potassium gadolinium vanadium oxide (K3GdV2O8) in #11; DFT-r2SCAN; heat capacity at constant volume (50 K) 74 J/(mol K); heat capacity at constant volume (100 K) 157 J/(mol K); heat capacity at constant volume (200 K) 237 J/(mol K); heat capacity at constant volume (298 K) 276 J/(mol K); heat capacity at constant volume (600 K) 323 J/(mol K); heat capacity at constant volume (1000 K) 339 J/(mol K)
tavorite-type LiFe(SO4)F; r2SCAN+U; heat capacity at constant volume (50 K) 24.0 J/(mol K); heat capacity at constant volume (100 K) 61.6 J/(mol K); heat capacity at constant volume (200 K) 110.4 J/(mol K); heat capacity at constant volume (298 K) 138.4 J/(mol K); heat capacity at constant volume (600 K) 176.0 J/(mol K); heat capacity at constant volume (1000 K) 189.6 J/(mol K)
Sc5In3 intermetallic in #193; DFT-r2SCAN; energy above the convex hull 41 meV per atom; crystal binding energy relative to isolated atoms 3.87 eV atom⁻¹; DOS at the Fermi level 1.12 per eV per atom; unrenormalised electronic heat capacity coefficient 21.12 mJ/(mol K²); ρ 4.95 g/cm³
hexagonal Ni3N, +1.2% equibiaxial strain in (10-10); PBEsol+DMFT; electronic heat capacity coefficient 8.348 mJ/(mol K²)
ordered InSe0.75S0.25 in #186; r2SCAN+rVV10; heat capacity at constant volume (50 K) 19.8 J/(mol K); heat capacity at constant volume (100 K) 34.8 J/(mol K); heat capacity at constant volume (200 K) 44.8 J/(mol K); heat capacity at constant volume (298 K) 47.4 J/(mol K); heat capacity at constant volume (600 K) 49.2 J/(mol K); heat capacity at constant volume (1000 K) 49.6 J/(mol K)
VMo4Cr intermetallic in #123; DFT-r2SCAN; energy above the convex hull 86 meV per atom; crystal binding energy relative to isolated atoms 5.10 eV atom⁻¹; DOS at the Fermi level 0.56 per eV per atom; unrenormalised electronic heat capacity coefficient 7.86 mJ/(mol K²); ρ 9.27 g/cm³
InSnSe in I4/mmm; r2SCAN+rVV10; energy above the convex hull 82 meV per atom; crystal binding energy relative to isolated atoms 3.30 eV atom⁻¹; DOS at the Fermi level 0.30 per eV per atom; unrenormalised electronic heat capacity coefficient 2.13 mJ/(mol K²); ρ 6.68 g/cm³; ΔH_f (incl. SOC) -0.363 eV atom⁻¹
lanthanum zinc germanide (La3Zn4Ge4) in #12; DFT-r2SCAN; energy above the convex hull 27 meV per atom; crystal binding energy relative to isolated atoms 3.68 eV atom⁻¹; DOS at the Fermi level 0.27 per eV per atom; unrenormalised electronic heat capacity coefficient 6.9 mJ/(mol K²); ρ 6.80 g/cm³
ZrNi2Si2 in I4/mmm; DFT-PBEsol; lowest zone-center optical phonon frequency (negative if imaginary) 171.6 1/cm; directionally averaged linear coefficient of thermal expansion (CTE) at 300 K 8.511 ×10⁻⁶ K⁻¹; overall Grueneisen parameter (T = 300 K) 1.728; constant-pressure heat capacity (Cp) at 300 K 111.60 J/(mol K); third-law entropy at 298.15 K 124.25 J/(mol K)
copper manganese hafnium sulfide (CuMnHfS4) in #74; DFT-r2SCAN; energy above the convex hull 2 meV per atom; crystal binding energy relative to isolated atoms 4.79 eV atom⁻¹; DOS at the Fermi level 0.08 per eV per atom; unrenormalised electronic heat capacity coefficient 1.40 mJ/(mol K²); ρ 5.29 g/cm³; ΔH_f (incl. SOC) -1.178 eV atom⁻¹
W4Ni intermetallic in #87; PBEsol+DMFT; electronic heat capacity coefficient 10.135 mJ/(mol K²)
CaNiCN, (100) thin film, ~9 Å thick, indexed on the ordered crystal's axes, outermost Ca replaced by Pb; PBEsol+DMFT; electronic heat capacity coefficient 2.772 mJ/(mol K²)
CuTiO3 in P-1; DFT-r2SCAN; S_vib(50 K) 4.0 J/(mol K); S_vib(100 K) 19.0 J/(mol K); S_vib(200 K) 56.5 J/(mol K); S_vib(298 K) 90.5 J/(mol K); S_vib(600 K) 165.0 J/(mol K); S_vib(1000 K) 225.5 J/(mol K)
CaCo2B2O in #139; PBEsol+DMFT; electronic heat capacity coefficient 1.506 mJ/(mol K²)
magnesium vanadium oxide (MgV2O4) in #8; r2SCAN+U; S_vib(50 K) 2.8 J/(mol K); S_vib(100 K) 16.8 J/(mol K); S_vib(200 K) 63.0 J/(mol K); S_vib(298 K) 107.8 J/(mol K); S_vib(600 K) 211.4 J/(mol K); S_vib(1000 K) 296.1 J/(mol K)
Cu2PO4 in P-1; DFT-r2SCAN; energy above the convex hull 24 meV per atom; crystal binding energy relative to isolated atoms 4.74 eV atom⁻¹; DOS at the Fermi level 0.18 per eV per atom; unrenormalised electronic heat capacity coefficient 2.94 mJ/(mol K²); ρ 4.53 g/cm³
lanthanum nickel arsenide (LaNiAs) in #194; DFT-r2SCAN; energy above the convex hull 47 meV per atom; crystal binding energy relative to isolated atoms 5.00 eV atom⁻¹; DOS at the Fermi level 0.31 per eV per atom; unrenormalised electronic heat capacity coefficient 2.19 mJ/(mol K²); ρ 7.34 g/cm³
Rh4Ir2Pt3 intermetallic in #12; DFT-r2SCAN; energy above the convex hull 44 meV per atom; crystal binding energy relative to isolated atoms 5.90 eV atom⁻¹; DOS at the Fermi level 1.32 per eV per atom; unrenormalised electronic heat capacity coefficient 27.99 mJ/(mol K²); ρ 17.77 g/cm³; ΔH_f (incl. SOC) -0.007 eV atom⁻¹
Ca3MnGa3Ge2 in P-62m; DFT-r2SCAN; energy above the convex hull 106 meV per atom; crystal binding energy relative to isolated atoms 3.37 eV atom⁻¹; DOS at the Fermi level 0.32 per eV per atom; unrenormalised electronic heat capacity coefficient 6.75 mJ/(mol K²); ρ 4.71 g/cm³
TaCo2 in Fd-3m; PBEsol+DMFT; electronic heat capacity coefficient 17.412 mJ/(mol K²)
CuAu6Zn2 in P42/mnm; DFT-r2SCAN; energy above the convex hull 2 meV per atom; crystal binding energy relative to isolated atoms 3.18 eV atom⁻¹; DOS at the Fermi level 0.27 per eV per atom; unrenormalised electronic heat capacity coefficient 5.67 mJ/(mol K²); ρ 15.85 g/cm³; ΔH_f (incl. SOC) -0.144 eV atom⁻¹
calcium copper silicide (Ca3Cu7Si4) in #12; DFT-r2SCAN; energy above the convex hull 49 meV per atom; crystal binding energy relative to isolated atoms 4.03 eV atom⁻¹; DOS at the Fermi level 0.29 per eV per atom; unrenormalised electronic heat capacity coefficient 9.5 mJ/(mol K²); ρ 4.89 g/cm³
lutetium tantalum nitride (Lu2Ta3N4) in #194; r2SCAN, harmonic, at constant volume; lattice specific heat at 298 K in the harmonic approximation (r2SCAN) 180.0 J/(mol K)
CuAu4Ga2 in R-3m; DFT-r2SCAN; energy above the convex hull 44 meV per atom; crystal binding energy relative to isolated atoms 3.43 eV atom⁻¹; DOS at the Fermi level 0.30 per eV per atom; unrenormalised electronic heat capacity coefficient 4.97 mJ/(mol K²); ρ 13.96 g/cm³; ΔH_f (incl. SOC) -0.111 eV atom⁻¹
Ir3Zn2 in R-3m; DFT-r2SCAN; energy above the convex hull 50 meV per atom; crystal binding energy relative to isolated atoms 5.01 eV atom⁻¹; DOS at the Fermi level 0.44 per eV per atom; unrenormalised electronic heat capacity coefficient 5.15 mJ/(mol K²); ρ 16.89 g/cm³; ΔH_f (incl. SOC) -0.145 eV atom⁻¹
magnesium tin antimonide (MgSn2Sb2) in #36; r2SCAN+rVV10; energy above the convex hull 140 meV per atom; crystal binding energy relative to isolated atoms 2.90 eV atom⁻¹; DOS at the Fermi level 0.21 per eV per atom; unrenormalised electronic heat capacity coefficient 2.45 mJ/(mol K²); ρ 5.89 g/cm³; ΔH_f (incl. SOC) -0.028 eV atom⁻¹
RbClO4 in #62; DFT-r2SCAN; heat capacity at constant volume (50 K) 47.4 J/(mol K); heat capacity at constant volume (100 K) 67.2 J/(mol K); heat capacity at constant volume (200 K) 86.4 J/(mol K); heat capacity at constant volume (298 K) 102.6 J/(mol K); heat capacity at constant volume (600 K) 130.2 J/(mol K); heat capacity at constant volume (1000 K) 141.6 J/(mol K)
YBi3 intermetallic in #25; r2SCAN+rVV10; energy above the convex hull 83 meV per atom; crystal binding energy relative to isolated atoms 3.48 eV atom⁻¹; DOS at the Fermi level 0.08 per eV per atom; unrenormalised electronic heat capacity coefficient 0.76 mJ/(mol K²); ρ 9.06 g/cm³; ΔH_f (incl. SOC) -0.461 eV atom⁻¹
HfRh6Ga5 intermetallic in #65; DFT-r2SCAN; energy above the convex hull 6 meV per atom; crystal binding energy relative to isolated atoms 5.24 eV atom⁻¹; DOS at the Fermi level 0.27 per eV per atom; unrenormalised electronic heat capacity coefficient 7.6 mJ/(mol K²); ρ 11.21 g/cm³; ΔH_f (incl. SOC) -0.804 eV atom⁻¹
ordered TiCoCuGa0.5Al0.5 in #115; DFT-r2SCAN; energy above the convex hull 68 meV per atom; crystal binding energy relative to isolated atoms 4.51 eV atom⁻¹; DOS at the Fermi level 0.45 per eV per atom; unrenormalised electronic heat capacity coefficient 4.20 mJ/(mol K²); ρ 7.02 g/cm³
barium gallium silicide (Ba3Ga4Si2) in #12; DFT-r2SCAN; energy above the convex hull 1 meV per atom; crystal binding energy relative to isolated atoms 3.55 eV atom⁻¹; DOS at the Fermi level 0.43 per eV per atom; unrenormalised electronic heat capacity coefficient 9.27 mJ/(mol K²); ρ 5.02 g/cm³
Ta2Si4O13 in #150; a learned potential, harmonic, at constant volume, without any electrons' part, on a structure that the potential relaxed and DFT didn't; lattice specific heat C_v at 298 K (harmonic phonons, ML potential) 302 J/(mol K)